Computed values

Within HSE06+D3, Pt$_3$SeS$_5$ (Cm, #8) is found to have a unit-cell volume of 341.7 Å³ and a number of formula units Z of 2.
Within DFT (r2SCAN), SnZnCu$_2$S$_2$TeSe (Cm, #8) is found to have a unit-cell volume of 362.7 Å³, a number of atoms in the cell of 16 and a volume per atom of 22.67 Å³.
Within DFT (r2SCAN), Ta12Ge2C11 (P-3m1) is found to have a unit-cell volume (25 atoms) of 299.0 Å³.
Within hybrid DFT (HSE06), VZn2Ga (P4/mmm) is found to have a unit-cell volume of 55.60 Å³ and a number of formula units Z of 1.
Within DFT (r2SCAN), CaSiN$_2$ (P2$_1$2$_1$2$_1$, #19) is found to have a unit-cell volume of 197.0 Å³, a number of atoms in the cell of 16 and a volume per atom of 12.31 Å³.
CdPd$_7$Gd$_6$ (R$\bar{3}$, #148) was studied in PBE+U, where its unit-cell volume (hexagonal axes, Z = 3) equals 929.0 Å³.
HfTiSi (I4/mmm) was studied in DFT (r2SCAN), where its unit-cell volume (Z = 4) equals 204.8 Å³.
Within revPBE, cyanospinel K$_2$CdC$_4$N$_4$ is found to have a unit-cell volume (Z = 8) of 2382 Å³.
SnCdK$_2$O$_4$ (I$\bar{4}$, #82) was studied in DFT (r2SCAN), where its unit-cell volume equals 288.3 Å³, its number of atoms in the cell equals 16 and its volume per atom equals 18.02 Å³.
Within PBEsol+D3(BJ), MgAl8 (I4/mmm) is found to have a unit-cell volume (Z = 2) of 290.1 Å³.
Cd$_2$Ba$_3$Sb$_4$ (C2/m, #12) was studied in AM05, where its unit-cell volume (18 atoms) equals 617.6 Å³.
Within DFT (PBEsol), VMn (Pm$\bar{3}$m, #221) is found to have a unit-cell volume of 23.05 Å³, a number of formula units Z of 1 and a volume per atom of 11.52 Å³.
double perovskite RuLa$_2$LiO$_6$ was studied in DFT (PBE), where its unit-cell volume equals 252.8 Å³, its number of formula units Z equals 2 and its volume per atom equals 12.64 Å³.
C4H2O3 (P212121) was studied in r2SCAN+rVV10, where its unit-cell volume equals 389.5 Å³ and its number of formula units Z equals 4.
Within DFT-LDA, K2HgF4 (I4/mmm) is found to have a unit-cell volume (14 atoms) of 255.0 Å³.
Within r2SCAN+U, Li2WF6 (P42/mnm) is found to have a unit-cell volume (18 atoms) of 200.3 Å³ and a volume per atom of 11.13 Å³.